Simulation summary

| crystal | method | remark | result |
|---|---|---|---|
| MgO(100) deposited on Hg<sub>2</sub>GeSe<sub>4</sub>(001) | r2SCAN+rVV10 with HSE06 band edges | - | valence band offset ΔE<sub>v</sub> (positive if lower in Hg<sub>2</sub>GeSe<sub>4</sub>) -0.998 eV; conduction band offset ΔE<sub>c</sub> (positive if lower in Hg<sub>2</sub>GeSe<sub>4</sub>) 4.57 eV |
| NdNbO<sub>4</sub>(010) deposited on TiO<sub>2</sub>(100) [P4<sub>2</sub>/mnm] | r2SCAN+rVV10 with HSE06 band edges | 4f levels left out | valence band offset ΔE<sub>v</sub> (positive if lower in TiO<sub>2</sub>) -0.396 eV; conduction band offset ΔE<sub>c</sub> (positive if lower in TiO<sub>2</sub>) 1.41 eV |
| RbNdO<sub>2</sub>(10-14) deposited on Bi<sub>2</sub>Se<sub>3</sub>O<sub>10</sub>(100) | r2SCAN+rVV10 with HSE06 band edges | 4f levels left out | valence band offset ΔE<sub>v</sub> (positive if lower in Bi<sub>2</sub>Se<sub>3</sub>O<sub>10</sub>) 0.713 eV; conduction band offset ΔE<sub>c</sub> (positive if lower in Bi<sub>2</sub>Se<sub>3</sub>O<sub>10</sub>) 0.810 eV |
| RbTbSe<sub>2</sub>(10-14) deposited on TaRuSb(110) | r2SCAN+rVV10 with HSE06 band edges | 4f levels left out | valence band offset ΔE<sub>v</sub> (positive if lower in TaRuSb) -1.29 eV; conduction band offset ΔE<sub>c</sub> (positive if lower in TaRuSb) -0.00158 eV |
| Sc<sub>2</sub>O<sub>2</sub>S(0001) deposited on Ag<sub>2</sub>SeO<sub>4</sub>(001) | r2SCAN+rVV10 with HSE06 band edges | - | valence band offset ΔE<sub>v</sub> (positive if lower in Ag<sub>2</sub>SeO<sub>4</sub>) 0.86 eV; conduction band offset ΔE<sub>c</sub> (positive if lower in Ag<sub>2</sub>SeO<sub>4</sub>) 2.07 eV |
| CoAl<sub>2</sub>O<sub>4</sub>(110) deposited on cubic CdS(110) | r2SCAN+rVV10 with HSE06 band edges | - | valence band offset ΔE<sub>v</sub> (positive if lower in CdS) -0.26 eV; conduction band offset ΔE<sub>c</sub> (positive if lower in CdS) 2.72 eV |
| F-43m GaP(110) on F-43m GaAs(110) | r2SCAN+rVV10 with HSE06 band edges | - | valence band offset ΔE<sub>v</sub> (positive if lower in GaAs) -0.592 eV; conduction band offset ΔE<sub>c</sub> (positive if lower in GaAs) 0.315 eV |
| CdAs<sub>2</sub>(100) deposited on In<sub>4</sub>Sn<sub>3</sub>O<sub>12</sub>(001) | r2SCAN+rVV10 with HSE06 band edges | - | valence band offset ΔE<sub>v</sub> (positive if lower in In<sub>4</sub>Sn<sub>3</sub>O<sub>12</sub>) 2.74 eV; conduction band offset ΔE<sub>c</sub> (positive if lower in In<sub>4</sub>Sn<sub>3</sub>O<sub>12</sub>) 0.87 eV |